{"formula": "Pt2PTe3", "sg": "P-3m1", "xc": "MACE-MPA-0 (machine-learned potential)", "unit cell volume (Z = 2) [Å³]": 304.6}